Computed values

compound, space group, case, functional, result
FeRu (0001) surface, P6_3/mmc, -, r²SCAN, surface energy 2.45 J/m2
Ag2CuGaF6, C2/m, -, r2SCAN+D4, volume 13.3 Å³/atom
CuAsBr, R-3m, -, r2SCAN+rVV10, interband ε2 (0.5 eV) 2.9; interband ε2 (0.75 eV) 3.5; interband ε2 (1 eV) 6.4; interband ε2 (1.25 eV) 7.4; interband ε2 (1.5 eV) 4.3; interband ε2 (2 eV) 5.1
Cs2Sr2BiP, P4mm, -, HSE06, calculated least direct gap 1.59 eV; calculated band gap with spin-orbit coupling 1.16 eV; calculated least direct gap with spin-orbit coupling 1.16 eV
Sr2Sn3O8, C2/m, at 600 K, r²SCAN, frequency below which heat is carried in 100 nm grains (50%) 69 cm-1; frequency below which heat is carried in 100 nm grains (90%) 187 cm-1
Ni4CuSi, C2/m, -, r²SCAN, field gradient Vzz (Cu) 0.46 ×10²¹ V/m²; field gradient's asymmetry (Cu) 0.58; quadrupole coupling size (Cu) 2.46 MHz; highest NQR line (Cu) 1.29 MHz; field gradient Vzz (Si) -2.30 ×10²¹ V/m²; field gradient's asymmetry (Si) 0.70
Li4FeRuO6, C2, -, r2SCAN+U, energy above hull 1 meV/atom; density 4.35 g/cm³
SrYCu2, Amm2, -, r²SCAN, states at the Fermi level 0.73 per eV per atom